Formula	Space group	System	Method	Remark	Result
GaAl4BAs6	P3m1	-	PET-MAD-S 1.6 (machine-learned potential)	-	formation energy -0.39 eV per atom
Ba2Cu3F10	C2/m	-	r2SCAN	-	electron density of states mass 11 m_e; effective density of conduction states at 300 K 8.8e+20 per cm³; distance to the next conduction band of its spin 0.16 eV; distance to the conduction bottom of the other spin 3.73 eV; hole mass 2.1 m_e; hole density of states mass 2.6 m_e
La2Sc4InGa5	I4/mmm	-	PET-OMat-S (machine-learned potential)	-	bulk modulus 65 GPa
Ti4Ga5Al	P4/m	-	r2SCAN	-	field gradient Vzz (Ti) 2.52 ×10²¹ V/m²; field gradient's asymmetry (Ti) 0.98; quadrupole coupling size (Ti) 15.1 MHz; highest NQR line (Ti) 2.90 MHz; field gradient Vzz (Al) 3.06 ×10²¹ V/m²; field gradient's asymmetry (Al) 0.00
Y2CoGa3	Cm	-	r2SCAN	-	bulk modulus 80 GPa
BaSrW2O8 (100)	I-4m2	film thickness 7.8 Å	HISS+SOC	doubtful: it includes the strain energy of another functional's geometry	surface energy 0.30 J/m²
Ti2Co3Al	P4/mmm	-	LDA	doubtful	formation energy -0.54 eV per atom
Sc3C	R-3m	-	r2SCAN	-	lattice constant a 3.318 Å; lattice constant c 24.93 Å; density 3.079 g/cm³; mean distance to the nearest neighbour 2.535 Å; shortest distance between two atoms 2.275 Å